Calculated properties

## wolframite-type MgWO4
DFT-HSE06 results
unit cell volume (12 atoms): 131.3 Å³
volume per atom: 10.94 Å³

## AgAuSb2Te2 (space group Cm)
DFT-PBEsol results
unit cell volume: 316.2 Å³
number of atoms in the cell: 12
volume per atom: 26.35 Å³